1. ZnBe3Te4 (P3m1): DFT-r2SCAN density 5.19 g/cm³, energy above competing phases 29 meV/atom, cohesive energy 3.21 eV/atom
2. AlGaTe3 (Pmm2, orthorhombic), SL with (m, n) = (2, 2): DFT-HSE06 energy of formation -0.49 eV per atom
3. HfNbFe2 (P4/mmm, tetragonal): DFT-r2SCAN resistivity times mean free path along worst axis 14.1 ×10⁻¹⁶ Ω m²
4. Rb2SrPbCl6 (P21/c, monoclinic): r2SCAN+rVV10 shifted to the HSE06 gap onset of direct absorption at 1 per μm 5.49 eV, theoretical onset above band gap 0.09 eV, onset of direct absorption at 10 per μm 5.60 eV, direct absorption at 589 nm 0.00 per μm, efficiency of an ideal solar cell 0.5 μm thick by direct absorption 0.0 %
5. Tl(0001) on YVO4(110) (zircon structure): r2SCAN+rVV10 spacing 2.51 Å
6. Pm-3m TmTl(110) on R-3m GeSb2Te4(0001): r2SCAN+rVV10 (remark: this method failed a lab check: work of separation) work of separation 0.933 J/m²
7. Ca4GeSi (R-3m, rhombohedral): DFT-r2SCAN electrons per atom (filled shells, Ge 4s) 1.7, band centre from the valence band top (filled shells, Ge 4s) -6.92 eV, electrons per atom (filled shells, Ge 4p) 4.6, band centre from the valence band top (filled shells, Ge 4p) -0.54 eV, electrons per atom (filled shells, Si 3p) 4.5, band centre from the valence band top (filled shells, Si 3p) -0.57 eV
8. Rb2(N3)Br (P4/mbm): r2SCAN+rVV10 shifted to the HSE06 gap refractive index at long wavelengths 1.72, electronic permittivity 2.96, refractive index at 589 nm 1.75, birefringence at long wavelengths 0.204, birefringence at 589 nm 0.226, Abbe number 32